crystal & space group & system & method & remark & result \\
\hline
V₄PtGa & Cmc2₁, orthorhombic & - & r²SCAN & - & real part ε_1 of the complex permittivity for 633 nm light 2.6; optical dielectric constant (imaginary part, 633 nm) 32 \\
Sc3NiSi2 & Pnma & - & r²SCAN & - & electric field gradient V_zz at Ni 5.92 ×10²¹ V/m²; η_Q(Ni) 0.44; modulus of the nickel nuclear quadrupole coupling e²Qq/h 23.2 MHz; highest-frequency Ni NQR line 12.0 MHz \\
(010) Mg₃PdAu surface & Cmcm, orthorhombic & film 7.9 angstroms in thickness & r2SCAN+rVV10 & doubtful: it includes the strain energy of another functional's geometry & surface energy per unit area 0.86 J/m2 \\
Rb₃Ce₂PaS₆ & C2/m, monoclinic & - & r2SCAN+rVV10 & - & ρλ along the worst axis 134 ×10⁻¹⁶ Ω m²; spin polarization P of the electric current 69 % \\
RbCaMnCl₆ & C2, monoclinic & - & r2SCAN+U+rVV10 & - & mean atomic volume 30.2 Å3/atom \\
K₅AgO₂Se & P4/mmm, tetragonal & -1% strain applied along the [001] axis & r²SCAN & doubtful & m_h* (harmonic average over directions) 2.194 m_e \\
TaIBr4 & Pmmn & - & r²SCAN & - & calculated density 4.14 g/cm^3; formation energy with respect to competing phases 34 meV/atom; cohesive energy (E_coh) 3.35 eV/atom \\
Y₃AlO & Pm-3m, cubic & - & r²SCAN & metallic, and in good metals electrons carry most of the heat & carrier thermal conductivity at 300 K according to the Wiedemann–Franz law 24 W m-1 K-1; ratio of bulk to shear moduli (K/G) 1.64; longitudinal sound velocity 5.75 km/s; shear wave velocity 3.34 km/s; average sound velocity 3.70 km/s; Debye temperature 400 K; minimum lattice thermal conductivity 0.91 W m-1 K-1 \\